- CaTa2O6 (space group Fm-3m): r2SCAN meta-GGA zz component of the Ca electric-field-gradient tensor in its principal axis system 0.00 ×10²¹ V/m², zz component of the Ta electric-field-gradient tensor in its principal axis system 0.00 ×10²¹ V/m², zz component of the O electric-field-gradient tensor in its principal axis system -3.43 ×10²¹ V/m², EFG asymmetry parameter η at the O site 0.33, magnitude of the O quadrupole coupling constant 2.12 MHz, highest O NQR frequency 0.624 MHz
- CoZn15 (space group P-6m2): r2SCAN meta-GGA zz component of the Co electric-field-gradient tensor in its principal axis system 0.18 ×10²¹ V/m², EFG asymmetry parameter η at the Co site 0.00, magnitude of the Co quadrupole coupling constant 1.85 MHz, highest Co NQR frequency 0.397 MHz
- strontianite (SrCO3) (space group Pnma): r²SCAN shifted to the HSE06 gap a-axis refractive index at 589 nm 1.54, refractive index along the b axis at 589 nm 1.70, real part of the refractive index for E ∥ c at 589 nm 1.70; vs lab value: refractive index = 1.61 (at 589 nm), refractive index = 1.62 (aragonite type, average over the principal directions)
- LiNb2O5 (space group Cmcm): PBEsol+DMFT at 600 K spectral weight on magnetic ions normalised to the total at the poorer edge of the DMFT energy gap, assigned 0 if there is no gap or a broad band sets it 0.00 %
- bismite (Bi2O3): r²SCANh calculated energy band gap 3.47 eV; vs lab value: band gap = 2.8 eV (approximate)
- CaW2B6 (space group Immm): r2SCAN meta-GGA single-crystal elastic constant C44 163 GPa, single-crystal elastic constant C55 184 GPa, single-crystal elastic constant C66 212 GPa
- TaMoN (space group P4/nmm), cadmium substitutional on tantalum (CdTa), 1 in every 8 substituted: HSE12s average DOS within approximately ±0.4 eV of the Fermi level 0.198 states/eV per atom
- GaVO4 (space group C2/m), vanadium-on-gallium antisite: r²SCAN with HSE06 band edges charge-state transition level (2+/1+) referenced to the VBM 2.34 eV, charge-state transition level (2+/1+) under the CBM 1.37 eV, charge-state transition level (1+/0) referenced to the VBM 2.41 eV, charge-state transition level (1+/0) under the CBM 1.30 eV, charge-state transition level (0/1-) referenced to the VBM 2.91 eV, charge-state transition level (0/1-) under the CBM 0.80 eV
- GaBN2 (space group Aem2), at 4 GPa: HSE06 hybrid DFT calculated energy band gap 3.49 eV
- WSn2S4Se2 (space group P-6m2), in the unit cell of WMo2S4Se2: optPBE-vdW average DOS within approximately ±0.2 eV of the Fermi level 0.206 states/eV per atom
- Cs2NiCrSe4 (space group C2/c): r²SCAN+rVV10 Cs 5p orbital occupancy per atom 6.0, centroid of the occupied Cs 5p PDOS (E_VBM = 0) -8.53 eV, Ni 3d orbital occupancy per atom 8.6, centroid of the occupied Ni 3d PDOS (E_VBM = 0) -2.44 eV, Cr 3d orbital occupancy per atom 5.0, centroid of the occupied Cr 3d PDOS (E_VBM = 0) -2.45 eV
- Ta4ZrVN6 (space group P-6), in the unit cell of Ta4NbVN6: r²SCAN+SOC average DOS within approximately ±0.4 eV of the Fermi level 0.158 states/eV per atom